Calculated properties

FeRuSnZr (F-43m) was studied in SevenNet-0 (machine-learned potential), where its unit-cell volume equals 261.0 Å³ and its number of atoms in the cell equals 16.
Within PBEsol, MnNi3Pd3Pt (P-4m2) (remark: doubtful) is found to have a unit-cell volume of 103.2 Å³, a number of formula units Z of 1 and a volume per atom of 12.90 Å³.
Within r2SCAN+SOC, Au3BiSbSn (Cmcm) is found to have a unit-cell volume (24 atoms) of 574.5 Å³ and a volume per atom of 23.94 Å³.
CTa2 (Pnma) was studied in HSE06, where its unit-cell volume equals 164.5 Å³, its number of formula units Z equals 4 and its volume per atom equals 13.71 Å³.
Within PET-OMat-S+D3(BJ) (machine-learned potential), ClHg2P3 (C2/c) is found to have a unit-cell volume of 523.3 Å³ and a number of formula units Z of 4.
CaMg2As2 (P-3m1) was studied in r²SCAN, where its unit-cell volume equals 116.5 Å³ and its number of formula units Z equals 1.
Within r²SCAN, GdMoB4 (Pbam) is found to have a unit-cell volume (Z = 4) of 257.5 Å³ and a volume per atom of 10.73 Å³.
Within PET-OMAD-S (machine-learned potential), Cd2HgTe3 (Cmc2_1) is found to have a unit-cell volume of 824.9 Å³ and a number of formula units Z of 4.
KS2Sb (P-3m1) was studied in r²SCAN, where its unit-cell volume equals 105.3 Å³ and its number of atoms in the cell equals 4.
Within LAK, Cs2SrMgBi2 (P-4m2) is found to have a unit-cell volume of 277.8 Å³ and a number of formula units Z of 1.
As2KNa5 (Immm) was studied in r2SCAN0, where its unit-cell volume equals 489.7 Å³ and its number of formula units Z equals 2.
Within PET-OMAD-S (machine-learned potential), Br3CsPd (C2/c) is found to have a unit-cell volume (Z = 4) of 675.9 Å³.
CaIPZn (R3m) was studied in PW91+U, where its unit-cell volume (hexagonal axes) equals 341.4 Å³ and its number of atoms in the cell equals 12.
Within PET-OMat-S (machine-learned potential), CuMo5 (Cmmm) is found to have a unit-cell volume of 183.7 Å³ and a number of formula units Z of 2.
Within r²SCAN, H3PbTi3 (Pm-3n) is found to have a unit-cell volume of 158.6 Å³, a number of atoms in the cell of 14 and a volume per atom of 11.33 Å³.
BiPb2 (Immm) was studied in r²SCAN, where its unit-cell volume (Z = 2) equals 188.8 Å³.
Within PET-OMat-S (machine-learned potential), Br2Cl4Cs2Te (I4/mmm) is found to have a unit-cell volume (Z = 2) of 669.2 Å³ and a volume per atom of 37.18 Å³.
GaInSeTe (Pm) was studied in PET-OMat-S+D3(BJ) (machine-learned potential), where its unit-cell volume (8 atoms) equals 236.4 Å³.
Mg2Si (P-62m) was studied in TM, where its unit-cell volume (Z = 3) equals 170.4 Å³.
Within optB88-vdW, Cr6AlGaN2 (Fm-3m) is found to have a unit-cell volume of 445.2 Å³ and a number of formula units Z of 4.
Within r²SCAN, BaGa2S6Si (P1) is found to have a unit-cell volume of 232.7 Å³ and a number of formula units Z of 1.
CGeSiSn (P3m1) was studied in PET-OMAD-S (machine-learned potential), where its unit-cell volume (4 atoms) equals 73.25 Å³.
AlBaGa2Mg (I-4m2) was studied in PBEsol, where its unit-cell volume (Z = 2) equals 231.8 Å³ and its volume per atom equals 23.18 Å³.
HfIr8 (I4/mmm) was studied in GFN1-xTB (tight binding), where its unit-cell volume equals 298.9 Å³ and its number of formula units Z equals 2.